{"formula": "Fe4ZnGa3", "sg": "R-3m", "case": "under uniaxial strain of -1.6% in the [1-100] direction", "xc": "PET-OMat-S (machine-learned potential)", "strain energy Es [meV/atom]": -9.973, "uniaxial stress σ (positive in tension) [GPa]": 2.363}
{"formula": "brownmillerite barium indate", "case": "+1% biaxial (001) strain at constant perpendicular cell length", "xc": "PET-OMat-S (machine-learned potential)", "strain energy Es [meV/atom]": 2.313, "average in-plane normal stress (+ tensile, − compressive) [GPa]": 2.040}